At the r2SCAN meta-GGA level, Al3Ga2Ba4 (space group No. 12) shows a V_zz(Ga) of 5.22 ×10²¹ V/m², an EFG asymmetry parameter η at the Ga site of 0.19, a Ga quadrupolar coupling magnitude of 21.6 MHz and a max. NQR freq. (Ga) of 10.9 MHz. At the r2SCAN meta-GGA level, AlRh5Hf2 (space group No. 55) shows a ρλ product along the least favorable axis of 30.4 ×10⁻¹⁶ Ω m². According to r2SCAN meta-GGA, DyAl3C3 (space group P63/mmc) has an electronic density of states near the Fermi level (within about 0.4 eV) of 0.401 states/eV per atom, a spin polarization around the Fermi energy of -91.90 % and a maximum local spin moment of 4.794 Bohr magnetons. At the r²SCAN with HSE06 band edges level, Ga_Ag in orthorhombic GaAgS2 (at the chemical potential limit most favorable to the defect) (remark: further charges may be stable) shows a formation energy (E_F = E_g/2) of 0.97 eV. At the r2SCAN meta-GGA level, BiZnMg3 (space group No. 11) shows a modulus of rigidity of 16.7 GPa, a Young modulus of 44.2 GPa, a Poisson's ratio of 0.33, a density of 5.02 g/cm^3, a bulk modulus B of 41.5 GPa and a universal elastic anisotropy (A_U) of 1.0. According to r2SCAN meta-GGA, a (11-2)-oriented surface of In3CuCa2 (space group No. 8) (remark: perhaps lowered by a distortion) has a surface energy of 0.8 J/m². At the r²SCAN+rVV10 shifted to the HSE06 gap level, Ga2Sr5As6 (space group No. 55) shows a refractive index for 589 nm light polarised parallel to the a-axis of 3.64, an index of refraction along b at a wavelength of 589 nm of 3.56 and a n (E ∥ c, λ = 589 nm) of 4.00. At the r²SCAN with spin–orbit coupling level, Pd12MnSc3 (space group No. 123) shows a spin contribution to the magnetization of 0.22 T. At the r²SCAN+rVV10 level, MnK2S2 (space group No. 72) shows a hole effective mass along the c axis of 3.3 m0, a hole effective mass along [100] of 9.9 m0 and an effective hole mass parallel to b of 11 m0. According to DFT (PBEsol), WCu5Al4 (space group P4/mmm) (on the lattice of WRu5Al4) has an electronic density of states near the Fermi level (within about 0.2 eV) of 0.322 states/eV per atom. At the r²SCAN+rVV10 level, NbI2Br2 (space group Immm) shows a minimum niobium–bromine bond distance d_min of 2.48 Å and a minimum niobium–iodine bond distance d_min of 2.76 Å. At the r²SCAN+U shifted to the HSE06 gap level, RbCrMo2O8 (space group P-3) shows a long-wavelength refractive index of 1.90, an ε_∞ of 3.61, a refractive index at 589 nm of 1.95, a birefringence in the long-wavelength limit of 0.002, a refractive-index anisotropy at 589 nm of 0.004 and a constringence of 27.